Simulation summary

- SrIrIn2 intermetallic [Cmcm]: DFT-r2SCAN vibrational entropy (50 K) 27.6 J/(mol K), vibrational entropy (100 K) 74.4 J/(mol K), vibrational entropy (200 K) 136.0 J/(mol K), vibrational entropy (298 K) 174.4 J/(mol K), vibrational entropy (600 K) 243.2 J/(mol K), vibrational entropy (1000 K) 294.0 J/(mol K)
- K2Hf3O6(O2) [P21/m]: r2SCAN, harmonic ratio of the lowest phonon gap's upper edge to its lower (1 if there is no gap) by r2SCAN 1.08, zero-point energy by r2SCAN 59.8 meV per atom, vibrational entropy at 298 K by r2SCAN 302 J/(mol K)
- Sc2FeRu2Rh3B2 [Pbam]: DFT-r2SCAN energy above hull 21 meV/atom, cohesive energy 6.10 eV/atom, states at Fermi level 0.35 per eV per atom, unenhanced Sommerfeld coefficient 8.3 mJ/(mol K²), density 8.65 g/cm³
- silver bismuth fluoride Ag6BiF12 [P-1]: DFT-r2SCAN vibrational entropy (50 K) 108 J/(mol K), vibrational entropy (100 K) 264 J/(mol K), vibrational entropy (200 K) 509 J/(mol K), vibrational entropy (298 K) 676 J/(mol K), vibrational entropy (600 K) 996 J/(mol K), vibrational entropy (1000 K) 1233 J/(mol K)